Compound, Symmetry, System, Theory, Os isomer shift relative to a ¹⁸⁹Ir source [mm/s]
monoclinic Ba2OsN4, P21/m, Mössbauer hyperfine parameters of 189Os, r2SCAN, -3.65